DFT results

Calculations on Sr2SiSe2S2 (P21/m) with r2SCAN+rVV10 yield a Sr root mean square displacement (1D RMSD) at 0 K of 0.047 angstrom, a Si root mean square displacement (1D RMSD) at 0 K of 0.048 angstrom, a Se root mean square displacement (1D RMSD) at 0 K of 0.049 angstrom and a S root mean square displacement (1D RMSD) at 0 K of 0.054 angstrom. With r2SCAN+rVV10, we obtain for AgGaGeSe₄ (I-4, #82) an Ag root mean square displacement (1D RMSD) at 0 K of 0.051 angstrom, a Ga root mean square displacement (1D RMSD) at 0 K of 0.046 angstrom, a Ge root mean square displacement (1D RMSD) at 0 K of 0.042 angstrom and a Se root mean square displacement (1D RMSD) at 0 K of 0.045 angstrom.